DFT results

At the optB88-vdW level, Al5P2As2Bi (R3m) shows a unit cell volume (hexagonal axes) of 722.1 Å³ and a number of formula units Z of 3. At the SG4 level, Zr8Pd (I4/mmm) shows a unit cell volume of 379.2 Å³ and a number of formula units Z of 2. According to PBEsol, AgCuPtSn (F-43m) has a conventional cell volume (16 atoms) of 256.0 Å³ and a volume per atom of 16.00 Å³. According to r2SCAN, SrYRu3Si3 (P4/nmm) has a unit cell volume (16 atoms) of 300.5 Å³. According to PBEsol, ScNb2Mn3 (P4/mmm) has a conventional cell volume of 85.83 Å³ and a number of atoms in the cell of 6. At the HSEsol level, Pd4NiCuGa2 (P4/mmm) shows a conventional cell volume (Z = 1) of 105.7 Å³. At the AM05+SOC level, Heusler ScPt2In shows a unit cell volume of 274.3 Å³, a number of atoms in the cell of 16 and a volume per atom of 17.15 Å³. According to SevenNet-l3i5 (machine-learned potential), CaGa2Sb2O7 (R32) has a unit cell volume (hexagonal axes, Z = 3) of 590.7 Å³ and a volume per atom of 16.41 Å³. At the r2SCAN level, MgIn2SiN4 (I-4) shows a unit cell volume of 205.6 Å³, a number of atoms in the cell of 16 and a volume per atom of 12.85 Å³. At the PBE level, KLiClI (R3m) shows a unit cell volume (hexagonal axes) of 362.1 Å³ and a number of formula units Z of 3. According to r²SCAN+rVV10+SOC, Hf3TiIn2Al2 (I4mm) has a unit-cell volume of 305.9 Å³ and a number of formula units Z of 2. At the HISS level, LaLuIr4B4N2 (Cmmm) shows a unit cell volume of 293.2 Å³ and a number of formula units Z of 2. At the r²SCAN+rVV10 level, ordered Cs0.2Na0.8Cl (Pmmn) shows a unit cell volume (20 atoms) of 501.2 Å³. According to PET-OMAD-S (machine-learned potential), Na2SrCdSb2 (P-4m2) has a unit cell volume (6 atoms) of 188.4 Å³. According to r²SCAN+D4, Nb3Se2 (P-3m1) has a volume of the conventional unit cell of 103.0 Å³ and a number of atoms in the cell of 5. At the PET-MAD-S 1.6 (machine-learned potential) level, Mo2P3F3 (Cmmm) shows a unit cell volume (Z = 2) of 325.2 Å³ and a volume per atom of 20.33 Å³. According to r2SCAN, Li4Ge2S3O3 (P1) has a conventional cell volume (Z = 1) of 174.5 Å³. According to r2SCAN, Cu3Ru7O20 (Cmmm) has a unit cell volume (Z = 2) of 618.0 Å³. According to r2SCAN, AgCrOF4 (P4/n) has a unit cell volume (14 atoms) of 205.4 Å³. According to r2SCAN, MgCo6SbAs3 (P-6m2) has a cell volume (Z = 1) of 151.4 Å³. According to r²SCAN+rVV10, NaSrAs (P-62m) has a unit cell volume of 240.2 Å³ and a number of atoms in the cell of 9. According to r2SCAN, Mg2ScPO2 (I4/mmm) has a cell volume (Z = 2) of 162.6 Å³. At the PBEsol level, Ta2AlCo5 (C222) shows a cell volume V of 195.5 Å³ and a number of atoms in the cell of 16. According to r²SCAN+rVV10, Rb2LaSbSe4 (Cm) has a conventional cell volume of 515.2 Å³ and a number of atoms in the cell of 16.